Calculated properties

Ag1 Be2 Cl6 Tl1 [C2/c, monoclinic] | DFT (r2SCAN) | unit-cell volume: 927.6 Å³ | number of atoms in the cell: 40
Au3 Bi1 Ca1 F2 [P21/c, monoclinic] | DFT (r2SCAN) | unit-cell volume: 1063 Å³ | number of formula units Z: 8
ordered Mg0.5Zn0.5O [P4/mmm, tetragonal] | DFT-PBEsol | unit cell volume (4 atoms): 38.24 Å³ | volume per atom: 9.561 Å³
Bi4 Se5 Te1 [Cm, monoclinic] | rVV10 | volume of the unit cell: 628.7 Å³ | number of formula units Z: 2 | volume per atom: 31.43 Å³
Ag1 F4 In1 [P21/c, monoclinic] | DFT (r2SCAN) | unit-cell volume (Z = 2): 175.7 Å³
Ge5 Ir8 La4 Si3 [C2, monoclinic] | DFT-PBEsol | unit-cell volume (40 atoms): 717.9 Å³
TiSTe [P-6m2] | rVV10 | conventional cell volume (Z = 2): 140.7 Å³ | volume per atom: 23.45 Å³
iron(II) telluride [Cmme, orthorhombic] | DFT (r2SCAN) | volume of the unit cell: 213.6 Å³ | number of formula units Z: 4
As1 In1 Se3 [R-3m, rhombohedral] | r²SCAN+rVV10 | unit cell volume (hexagonal axes): 727.5 Å³ | number of atoms in the cell: 30
Cu1 Hg1 [R-3m, rhombohedral] | hybrid DFT (HSE06) | cell volume V (hexagonal axes, Z = 3): 98.99 Å³ | volume per atom: 16.50 Å³
aluminum diboride [P6/mmm, hexagonal] | optB86b-vdW | cell volume: 25.68 Å³ | number of atoms in the cell: 3
cobalt aluminide [P63/mmc, hexagonal] | DFT-PBE | unit cell volume (4 atoms): 49.51 Å³ | volume per atom: 12.38 Å³
ordered Hf0.5Ti0.5Si [Cmmm, orthorhombic] | DFT (r2SCAN) | unit cell volume: 127.6 Å³ | number of atoms in the cell: 8
ordered MgSe0.8S0.2 [R-3m, rhombohedral] | r²SCAN+rVV10 | unit cell volume (hexagonal axes, 30 atoms): 591.3 Å³ | volume per atom: 19.71 Å³
Tl3HCl4 [Pmn21] | r²SCAN+rVV10 | unit cell volume (16 atoms): 432.3 Å³
Ta1 Ti3 W4 [Cmmm, orthorhombic] | PET-MAD-S 1.6 (machine-learned potential) | volume of the unit cell: 263.6 Å³ | number of formula units Z: 2
Ti3 W5 [Im-3m, cubic] | EAM (force field) | conventional cell volume: 263.1 Å³ | number of atoms in the cell: 16
S2 Sc1 Si2 V1 [P4mm, tetragonal] | DFT-PBEsol | unit cell volume: 89.62 Å³ | number of formula units Z: 1
Ag1 Au4 Ta1 [P4/mmm, tetragonal] | DFT (r2SCAN) | unit cell volume (6 atoms): 104.6 Å³ | volume per atom: 17.43 Å³
O8 Sn1 Ti3 [P2, monoclinic] | r²SCANh | unit cell volume: 126.5 Å³ | number of formula units Z: 1
Cr1 Ga1 O6 Ru1 [P42nm, tetragonal] | r²SCAN+U | cell volume V: 180.2 Å³ | number of atoms in the cell: 18
BaSn2O3 [C2] | DFT (r2SCAN) | unit cell volume: 511.2 Å³ | number of atoms in the cell: 24 | volume per atom: 21.30 Å³
Bi1 Sb1 Ti2 Zr2 [I4mm, tetragonal] | DFT (r2SCAN) | conventional cell volume: 254.1 Å³ | number of atoms in the cell: 12
Ir1 Ti1 Zr1 [Imma, orthorhombic] | DFT (r2SCAN) | conventional cell volume (12 atoms): 210.0 Å³ | volume per atom: 17.50 Å³
Na1 Sc1 Sr1 Zn6 Zr1 [R3m, rhombohedral] | r²SCAN+rVV10 | cell volume (hexagonal axes, Z = 3): 662.7 Å³
Al1 Cu2 Ga1 O4 [Pnnm, orthorhombic] | DFT-PBE | conventional cell volume (16 atoms): 173.5 Å³ | volume per atom: 10.85 Å³
Ag2CdGeS4 [I-42m] | DFT (r2SCAN) | volume of the unit cell (Z = 2): 368.2 Å³
Co2 Ga3 Ni1 [P4/mmm, tetragonal] | DFT (LDA) | unit cell volume (Z = 1): 68.20 Å³ | volume per atom: 11.37 Å³
ordered Hf0.5Zr0.5N [Pmma, orthorhombic] | DFT (r2SCAN) | unit-cell volume (8 atoms): 94.67 Å³ | volume per atom: 11.83 Å³
ilmenite-type zinc metatitanate | hybrid DFT (HSE06) | volume of the conventional unit cell (hexagonal axes, Z = 6): 309.4 Å³
K1 Ni2 O4 [P-1, triclinic] | r²SCAN+U | conventional cell volume (Z = 1): 87.71 Å³
TiW2 [P-3m1] | DFT (LDA) | volume of the unit cell (3 atoms): 45.73 Å³